DFT results

perovskite Ti3AlN, +3.6% uniaxial strain parallel to [001] | GGA-PBEsol | uniaxial stress (tension positive): 3.419 GPa